Simulation summary

formula; space group; case; functional; remark; result
Hf2TiS6; P-3m1; -; r²SCAN+D3(BJ); without LO-TO splitting; highest zone-center phonon frequency 356 cm-1
amorphous Zn74Hf15Sn11 oxide; -; -; r²SCAN+rVV10; a learned potential made the glass; "harmonic heat capacity (500 K) 0.474 J/(g K); harmonic heat capacity (600 K) 0.487 J/(g K)"
AgC₂O₆Sc; C2/c, no. 15; hole-type charge carriers; HSE06+SOC; The holes are so heavy that they may hop rather than move in bands, which the calculation assumes; "Seebeck coefficient at 600 K (doping 1e+18 per cm³) 822 μV/K; Seebeck coefficient at 600 K (doping 1e+19 per cm³) 623 μV/K; Seebeck coefficient at 600 K (doping 1e+20 per cm³) 425 μV/K; Seebeck coefficient at 600 K (doping 1e+21 per cm³) 224 μV/K"
Ge₂PdSiSr; I4mm, no. 107; (101) facet, terminated by half a layer of Sr over Ge and, on the other side, terminated by half a layer of Sr over Ge and Si; r²SCAN; -; "mean surface energy 0.92 J/m²; mean tensile surface stress averaged over directions 1.1 N/m"
SeTe₄Zn₅; P3m1, no. 156; electrons as charge carriers; HSE06+SOC; -; "Seebeck coefficient at 300 K (doping 1e+18 per cm³) -292 μV/K; Seebeck coefficient at 300 K (doping 1e+19 per cm³) -114 μV/K; Seebeck coefficient at 300 K (doping 1e+20 per cm³) -16 μV/K"
AuScGeS3; Cmcm; -; r²SCAN; -; "elastic constant (C44) 15.8 GPa; elastic constant (C55) 28.2 GPa; elastic constant (C66) 33.8 GPa"
CeCuS₂; P2₁/c, no. 14; for T = 300 K; r²SCAN; -; "lattice thermal conductivity 1.1 W/(m K); isotopically pure lattice thermal conductivity 1.1 W/(m K); lattice thermal conductivity in 100 nm grains 0.89 W/(m K); lattice thermal diffusivity 0.58 mm²/s; isochoric heat capacity 1.92 MJ/(m³ K); heat capacity weighted anharmonic linewidth percent of frequency 6.6"
CoH₆LiTi; F4̄3m, no. 216; -; r²SCAN+SOC; -; "orbital moments (spins along a, Ti) -0.010 μB; orbital moments (spins along a, Co) 0.016 μB"
AsSc₆Se₃Si₂; C2/m, no. 12; -; r²SCAN; -; formation energy -1.49 eV/atom
Ir₅V₄W; P4/mmm, no. 123; -; PET-OMat-S (machine-learned potential); -; bulk modulus 268 GPa
Tl₃PS₄ (thallium tetrathiophosphate); Pnma, no. 62; -; r²SCAN+rVV10; -; bulk modulus 23 GPa
HRhSiTh; P4/nmm, no. 129; -; r²SCAN; -; states at Fermi level with spin-orbit coupling 0.36 per eV per atom
AuCa₃Pd₂; Cmmm, no. 65; -; r²SCAN; -; "permittivity at 633 nm (ε1) -12; permittivity at 633 nm (ε2) 7.7"
zircon-type scandium vanadate; -; F_O; HSE06; further charges may be stable; "zero phonon line (hole capture at charge 0) 3.02 eV; relaxation energy (hole capture at charge 0) 1.37 eV; mean phonon energy (hole capture at charge 0) 82 meV; lower bound on the Huang Rhys factor (hole capture at charge 0) 16.8; classical barrier to nonradiative capture (hole capture at charge 0) 0.49 eV; emission peak if radiative (hole capture at charge 0) 1.65 eV"
Mg₃V₂O₈ (magnesium orthovanadate); R3̄m, no. 166; Mo_V; r²SCAN with HSE06 band edges; further charges may be stable; zero phonon line (hole capture at charge 0) 3.91 eV
SnSi5; P1; neutral Si vacancy (site 6 of 10), 36-atom cell, Sn-rich; rVV10; doubtful: it includes the strain energy of another functional's geometry; formation energy 1.22 eV
NdRbTe₄; P4/nbm, no. 125; for T = 300 K; r²SCAN+rVV10; -; "median free path (heat carriers) 19 nm; median speed (heat carriers) 1.6 km/s; median lifetime (heat carriers) 11 ps"
R32 Ni₃Se₂(011̄2)/P2/c InTaO₄(110); -; -; r²SCAN+rVV10 with HSE06 band edges; this method failed a lab check: a barrier's change between two metals on one substrate; "electron barrier 2.12 eV; hole barrier 3.24 eV"
Nd2US5; Pnma; -; r²SCAN+U and PBEsol+U; -; highest polar longitudinal frequency 337 cm-1
Zn2Hg2SeTe3; P3m1; -; Stillinger-Weber (force field); -; lowest optical phonon at the zone centre (negative if imaginary) 31.49 cm⁻¹
F₂ILuO₃; C2, no. 5; -; r²SCAN; -; "electron density of states mass 2.2 m_e; effective density of conduction states at 300 K 8.3e+19 per cm³; distance to the next conduction band 0.43 eV; hole mass 2.3 m_e; hole density of states mass 4.1 m_e; effective density of valence states at 300 K 2.1e+20 per cm³"
Br₈Ga₂NpSr; P2/m, no. 10; -; r²SCAN+rVV10; -; "energy above hull 165 meV/atom; cohesive energy 3.47 eV/atom; density 4.35 g/cm³"
CuBeGaSe3; Cm; -; r²SCAN; -; "strongest Raman line 202 cm-1; strongest Raman line percent of area 35; strongest Raman line efficiency 3300 ×10⁻⁹ per cm per sr; total Raman efficiency 9200 ×10⁻⁹ per cm per sr; mean electronic permittivity 7.68"
P4/mmm TiAl(101)/P3₁21 GaPO₄(101̄0), coincidence cell 3; -; -; r²SCAN+rVV10 with HSE06 band edges; this method failed a lab check: a barrier's change between two metals on one substrate; "electron barrier 0.615 eV; hole barrier 6.10 eV"
BaBiO₅V; P1̄, no. 2; hole-type charge carriers; HSE06+SOC; -; "Seebeck coefficient at 600 K (doping 1e+18 per cm³) 702 μV/K; Seebeck coefficient at 600 K (doping 1e+19 per cm³) 504 μV/K; Seebeck coefficient at 600 K (doping 1e+20 per cm³) 308 μV/K; Seebeck coefficient at 600 K (doping 1e+21 per cm³) 126 μV/K"
Cr₂Fe₃O₂₄P₆V; P1, no. 1; -; r²SCAN+U; -; "electron mass (at 10° from [011]) 4.1 m_e; electron mass (at 7° from [01−1]) 9.7 m_e; electron mass (at 10° from the normal to the bc plane) 14 m_e"
AlBFe; Cmcm, no. 63; j: 0.4, double counting: fixed, bands: r2scan, kelvin: 600; r²SCAN+DMFT at 600 K with J = 0.4 eV and a fixed double counting; -; magnetic ions' share of the states at the poorer edge of the gap by DMFT, taken as 0 if there is no gap or a wide band sets it 0.00 %
Ni₄ReY; F4̄3m, no. 216; in the YMnNi₄ lattice; LDA; -; "density of states within about 0.2 eV of the Fermi level 1.518 states/eV per atom; spin polarisation near the Fermi level 1.73 %; largest spin moment on one atom 1.008 μB"
MnRh₄Sc₃; R3̄m, no. 166; -; r²SCAN; -; "interband ε2 (3 eV) 9.3; interband ε2 (5 eV) 14"
RhRu₄Sc₅; P4/mmm, no. 123; -; HISS; -; calculated band gap 0.00 eV
Te_As at the Pd(001)/GaAs(001) interface; -; 1.56 × 10¹⁴ atoms per square centimeter; HSE06; "a coarse k-mesh; a lone dopant may differ; an idealized interface; the same calculation in r2SCAN failed its lab check on Si and Ge"; shift of the electron barrier (doped less clean) -0.15 eV
CsPd₂Rb₃Se₄; Cm, no. 8; -; PBEsol; -; volume 29.3 Å³/atom